DFT results

Task: estimate the r²SCAN result for B2Co3Zr (P6/mmm, hexagonal).
Answer: bulk modulus 263 GPa

Q: What does r²SCAN give for GdMoB2 (Pnma)?
A: The bulk modulus is 174 GPa.